Calculated properties

Ni3Si2 (Pnma) was studied in GGA-PBEsol, where its net moment equals 0.00 μB/atom.
Within HISS, Ag2InSc3 (P4/mmm, tetragonal) is found to have a calculated band gap of 0.00 eV.
Within r2SCAN + spin-orbit coupling, free holes in FPrS (P4/nmm, tetragonal) is found to have a highest power factor over relaxation time (300 K) of 11 ×10¹⁰ W/(m K² s), a highest power factor over relaxation time (600 K) of 34 ×10¹⁰ W/(m K² s) and a highest power factor over relaxation time (900 K) of 59 ×10¹⁰ W/(m K² s).
Within r2SCAN+rVV10, Br6CeCsNa (P-31c, trigonal) is found to have a quadrupole coupling size (Br) of 64.2 MHz and a highest NQR line (Br) of 32.4 MHz.
A neutral vacancy on the O sublattice (V_O) in Bi10Mo3O24 (C2, monoclinic) was studied in r2SCAN meta-GGA, where its change of the net moment by a vacancy equals 0.00 μB.
rock-salt magnesium selenide was studied in r2SCAN meta-GGA, where its lattice thermal conductivity in its best direction at 300 K by the Boltzmann equation in r2SCAN equals 10.68 W/(m K).
RbO(011) with an AuSn(0001) overlayer was studied in r2SCAN+rVV10 with HSE06 band edges (remark: this method failed a lab check: a barrier's change between two metals on one substrate), where its electron barrier equals 2.62 eV and its hole barrier equals 0.88 eV.
Within r2SCAN meta-GGA, SmBi2O4Cl (P4/mmm) is found to have a highest polar longitudinal frequency of 534 cm-1.